Simulation summary

At the r2SCAN+rVV10 level, CsMnS2 in C2/m shows a field gradient Vzz (Cs) of -5.31 ×10²¹ V/m², a field gradient's asymmetry (Cs) of 0.94, a quadrupole coupling size (Cs) of 0.440 MHz, a highest NQR line (Cs) of 0.085 MHz, a field gradient Vzz (Mn) of 0.72 ×10²¹ V/m² and a field gradient's asymmetry (Mn) of 0.47.
According to r2SCAN+rVV10, amorphous Ag23Sb23Se27Te27 (remark: a learned potential made the glass; its conductivities tend to be high) has a Cahill-Pohl minimum thermal conductivity at 300 K of 0.30 W/(m K), a Cahill-Pohl minimum thermal conductivity at high temperature of 0.30 W/(m K), a longitudinal speed of sound of 2.52 km/s and a transverse speed of sound of 1.27 km/s.
At the r2SCAN+U level, LiMg2AlV4O8 in C222 shows a formation energy of -2.6 eV/atom.
According to r2SCAN+U, CeBr3 in P63/m has an other spins edge below the valence band top of 0.59 eV and an other spins edge above the conduction band bottom of 0.89 eV.
At the DFT-r2SCAN level, Y4GeSiS2 in I-4m2 shows a resistivity times mean free path along worst axis of 66.9 ×10⁻¹⁶ Ω m².
According to DFT-r2SCAN, the (100) surface of Hf4N in Pm-3m (ending in 2 Hf over Hf2N and, on the other side, ending in Hf2N over 2 Hf) has a mean surface energy of 1.81 J/m² and a mean tensile surface stress averaged over directions of 3.0 N/m.
According to r2SCAN+rVV10, a Pt(111) coating on La$_2$SiO$_5$(100) (X1 oxyorthosilicate structure) has a spacing of 2.27 Å.
According to DFT-r2SCAN, Ni1 Rh1 W6 in Pm$\bar{3}$, No. 200 has a volume of 15 Å³/atom.
According to rev-vdW-DF2, Cl4 Si1 in I$\bar{4}$3m, No. 217 (1.5 GPa) has a volume of 28 Å³/atom.
At the r2SCAN+rVV10 level, hexagonal ZnO(11$\bar{2}$0) on top of orthorhombic Ta$_3$N$_5$(001), fit 2 shows a work of separation of 1.59 J/m², a shortest distance across of 1.97 Å and an interface dipole of 0.489 eV.
According to r2SCAN with HSE06 band edges, Cl$_{\mathrm{O}}$ in rhombohedral Ca$_3$SiO$_5$ (lattice site 3a (0 0 0.83), growth environment most favourable for its incorporation) (remark: further charges may be stable; The perfect crystal gains by a distortion that a defect or a carrier set off in another calculation, so it is probably unstable at 0 K, and these numbers are for the undistorted form) has a formation energy with Fermi level in mid gap of 0.45 eV.
At the DFT-r2SCAN level, Nb4 Rh1 S8 in P6$_3$/mmc, No. 194 shows a states at the Fermi level of 0.33 per eV per atom.